## Ir<sub>2</sub>Sr<sub>2</sub>O<sub>7</sub> in Fd-3m, No. 227
r²SCAN results
11 component of the elastic stiffness tensor in Voigt notation: 257 GPa
12 component of the elastic stiffness tensor in Voigt notation: 129 GPa
44 component of the elastic stiffness tensor in Voigt notation: 99.6 GPa

## Tb3Ir2Ge3 in Cmcm
r²SCAN results
11 component of the elastic stiffness tensor in Voigt notation: 212 GPa
12 component of the elastic stiffness tensor in Voigt notation: 77.1 GPa
13 component of the elastic stiffness tensor in Voigt notation: 90.1 GPa
22 component of the elastic stiffness tensor in Voigt notation: 183 GPa
23 component of the elastic stiffness tensor in Voigt notation: 70.3 GPa
33 component of the elastic stiffness tensor in Voigt notation: 179 GPa

## MoNb<sub>2</sub>Zr in Immm, No. 71
r²SCAN results
11 component of the elastic stiffness tensor in Voigt notation: 250 GPa
12 component of the elastic stiffness tensor in Voigt notation: 122 GPa
13 component of the elastic stiffness tensor in Voigt notation: 111 GPa
22 component of the elastic stiffness tensor in Voigt notation: 207 GPa
23 component of the elastic stiffness tensor in Voigt notation: 134 GPa
33 component of the elastic stiffness tensor in Voigt notation: 247 GPa

## RhRu<sub>2</sub>LaB<sub>2</sub> in Cmmm, No. 65
r²SCAN results
11 component of the elastic stiffness tensor in Voigt notation: 399 GPa
12 component of the elastic stiffness tensor in Voigt notation: 141 GPa
13 component of the elastic stiffness tensor in Voigt notation: 135 GPa
22 component of the elastic stiffness tensor in Voigt notation: 390 GPa
23 component of the elastic stiffness tensor in Voigt notation: 126 GPa
33 component of the elastic stiffness tensor in Voigt notation: 373 GPa

## Nb<sub>2</sub>Se<sub>9</sub> in P-1, No. 2
r2SCAN+rVV10 results
45 component of the elastic stiffness tensor in Voigt notation: 4.3 GPa
46 component of the elastic stiffness tensor in Voigt notation: 3.9 GPa
56 component of the elastic stiffness tensor in Voigt notation: 6.8 GPa

## PdK<sub>4</sub>As<sub>2</sub>S<sub>8</sub> in P-1, No. 2
r2SCAN+rVV10 results
24 component of the elastic stiffness tensor in Voigt notation: -0.7 GPa
25 component of the elastic stiffness tensor in Voigt notation: 1.4 GPa
26 component of the elastic stiffness tensor in Voigt notation: -0.6 GPa
34 component of the elastic stiffness tensor in Voigt notation: -6.0 GPa
35 component of the elastic stiffness tensor in Voigt notation: 3.2 GPa
36 component of the elastic stiffness tensor in Voigt notation: 1.8 GPa

## Cr<sub>2</sub>PrB<sub>6</sub> in Immm, No. 71
r²SCAN results
11 component of the elastic stiffness tensor in Voigt notation: 411 GPa
12 component of the elastic stiffness tensor in Voigt notation: 77.5 GPa
13 component of the elastic stiffness tensor in Voigt notation: 74.4 GPa
22 component of the elastic stiffness tensor in Voigt notation: 357 GPa
23 component of the elastic stiffness tensor in Voigt notation: 130 GPa
33 component of the elastic stiffness tensor in Voigt notation: 489 GPa

## Ca2BiAs2 in P4/mbm
r2SCAN+rVV10 results
11 component of the elastic stiffness tensor in Voigt notation: 91.5 GPa
12 component of the elastic stiffness tensor in Voigt notation: 54.6 GPa
13 component of the elastic stiffness tensor in Voigt notation: 26.1 GPa
33 component of the elastic stiffness tensor in Voigt notation: 101 GPa
44 component of the elastic stiffness tensor in Voigt notation: 18.1 GPa
66 component of the elastic stiffness tensor in Voigt notation: 51.3 GPa